First-principles data

Task: estimate the DFT (r2SCAN) result for rhombohedral SrRa₄H₁₀ [R3̄m].
Answer: conduction-band density-of-states effective mass 1.1 mₑ, effective density of states in the conduction band at 300 K 2.7e+19 per cm³, energy separation between the two lowest conduction bands 0.33 eV, hole mass 0.97 mₑ, valence band DOS mass 0.94 mₑ and effective density of states in the valence band at 300 K 2.3e+19 per cm³

Task: estimate the r²SCAN+rVV10 result for C6H8FeN8O2S2 [C2/c].
Answer: formation energy -0.12 eV atom⁻¹

Q: What does PET-OMat-S (machine-learned potential) give for InSnBi [Cm]?
A: The wavenumber of the lowest-lying optical phonon at the Brillouin zone centre (negative if imaginary) is 53.35 cm⁻¹.

Task: estimate the DFT (r2SCAN) result for tetragonal ZnHf₂Mg [P4mm].
Answer: formation energy -0.10 eV atom⁻¹